ThS (Fm-3m) by DFT-PBEsol → unit-cell volume 180.8 Å³, number of atoms in the cell 8, volume per atom 22.60 Å³
Al4Ga2AsP5 (P1) by DFT-r2SCAN → unit-cell volume 249.5 Å³, number of formula units Z 1